DFT results

According to r2SCAN+rVV10 shifted to the HSE06 gap, rhombohedral TlDyIn2Cl6 (thallium dysprosium indium chloride) [R3, No. 146] has a refractive index for 589 nm light polarised normal to the c axis of 2.08 and an index of refraction along c at a wavelength of 589 nm of 2.13.
At the r2SCAN+U+rVV10 shifted to the HSE06 gap level, CsMnBr3 [R-3m] shows a refractive index for 589 nm light polarised normal to the c axis of 1.89 and an index of refraction along c at a wavelength of 589 nm of 1.90.